According to SG4, Hf2ZrGe2 (space group P4/mbm) has a volume of the unit cell (10 atoms) of 185.4 Å³.
At the MACE-MPA-0 (machine-learned potential) level, Ge4 Hf2 Ni4 W1 (space group Immm, #71) shows a unit cell volume (22 atoms) of 319.7 Å³.
According to HSE06+D3(BJ), In2Sb2Te3SSe2 (space group Pm) has a unit cell volume (10 atoms) of 290.4 Å³ and a volume per atom of 29.04 Å³.
At the PBE level, Nb1 S5 Ta1 (space group I4mm, #107) shows a volume of the conventional unit cell of 482.6 Å³ and a number of formula units Z of 2.
At the r2SCAN level, Na2 O2 (space group C2/m, #12) shows a cell volume of 108.1 Å³ and a number of atoms in the cell of 8.
According to PBE, rocksalt RbI (space group Fm-3m, #225) has a unit-cell volume (Z = 4) of 419.8 Å³.
At the EAM (force field) level, Co3 Fe4 Ni1 (space group P4/mmm, #123) shows a unit cell volume of 91.27 Å³ and a number of formula units Z of 1.
According to r2SCAN, Cs2Na2SnSi11As10P2 (space group P1) has a unit cell volume of 782.6 Å³, a number of formula units Z of 1 and a volume per atom of 27.95 Å³.
According to r2SCAN+U, sarcopside-type Ni3(PO4)2 has a unit cell volume of 277.7 Å³, a number of atoms in the cell of 26 and a volume per atom of 10.68 Å³.
According to r2SCAN, Au3 Pd2 Sr3 (space group Cmcm, #63) has a unit cell volume of 829.1 Å³, a number of formula units Z of 4 and a volume per atom of 25.91 Å³.
According to optB88-vdW, Lu5 Si3 (space group P63/mcm, #193) has a conventional cell volume (16 atoms) of 357.6 Å³.
According to PBE, Ni1 Pt3 Si4 (space group Pmc21, #26) has a conventional cell volume (16 atoms) of 233.7 Å³.
According to HSE06, Cu2 O3 (space group Fdd2, #43) has a unit cell volume of 399.6 Å³, a number of atoms in the cell of 40 and a volume per atom of 9.989 Å³.
According to WC, Ta1 Ti1 (space group P4/nmm, #129) has a conventional cell volume (Z = 2) of 68.76 Å³.
At the SevenNet-l3i5 (machine-learned potential) level, In1 N4 Ti3 (space group Pm-3m, #221) shows a cell volume V (Z = 1) of 84.04 Å³.
According to PBEsol, O4 Si1 Ti1 (space group Pmmm, #47) has a unit cell volume of 110.1 Å³ and a number of formula units Z of 2.